Calculated properties

- ScPt<sub>9</sub>Sn<sub>2</sub> in P4/mmm: DFT-r2SCAN enthalpy of formation -0.6 eV/atom
- WPt8Zn2 in C2/m: DFT-r2SCAN average partial charge on tungsten by Bader partitioning 1.46 e, average partial charge on platinum by Bader partitioning -0.36 e, average partial charge on zinc by Bader partitioning 0.71 e
- CsAl<sub>2</sub>Ti<sub>2</sub>F<sub>15</sub> in C2: DFT-r2SCAN modulus of rigidity (G) 20 GPa, Young modulus 47 GPa
- Bi<sub>12</sub>In<sub>19</sub>IrO<sub>48</sub> in R-3, no spin: r2SCANh average volume per atom 15 Å³ per atom
- ScHfCu2Ge2 in P3m1: DFT-r2SCAN Hf NQCC (absolute value) 964 MHz, position of the highest-frequency peak in the hafnium NQR spectrum 207 MHz
- LaTaO<sub>4</sub> in P2/c: DFT-r2SCAN enthalpy of formation -3.6 eV/atom
- Cu<sub>6</sub>NbVTe<sub>8</sub> in P-42m, Nb-site W (W<sub>Nb</sub>): DFT-HSE06 (remark: further charges may be stable) donor level (1+/0) above E<sub>v</sub> 0.58 eV, donor ionization energy (1+/0) 0.77 eV
- PrOBr in P4/nmm, interstitial H atom (H<sub>i</sub>): DD-RSH-CAM (remark: 4f levels left out) transition level (1+/1−) above E<sub>v</sub> 4.23 eV, transition level (1+/1−) below E<sub>c</sub> 2.19 eV
- HgPt<sub>2</sub>Te<sub>3</sub> in P-3m1: r2SCAN+rVV10 modulus of rigidity (G) 24 GPa, Young modulus 63 GPa
- Rb<sub>4</sub>Hg<sub>3</sub>Cl<sub>10</sub> in I4/mmm: r2SCAN+rVV10 average volume per atom 30 Å³ per atom
- Ti<sub>2</sub>TaW<sub>5</sub> in C2/m, +3% biaxial strain in the (001) plane: PBEsol+DMFT largest lasting magnetic moment of any d shell in the paramagnetic regime 0.137 μ_B, maximum instantaneous local moment of a d shell 1.593 μ_B, quasi-particle mass in units of the bare band mass 1.063
- C<sub>13</sub>H<sub>14</sub>N<sub>3</sub>O<sub>4</sub>P in C2: r2SCAN+rVV10 electron effective mass for density of states calculations 11 m0, effective density of states for electrons at T = 300 K 9e+20 cm⁻³, spacing of the two lowest CBs 0.14 eV, m<sub>h</sub>* 26 m0, DOS effective mass m*<sub>DOS</sub> (holes) 15 m0, effective density of states in the valence band at 300 K 1.4e+21 cm⁻³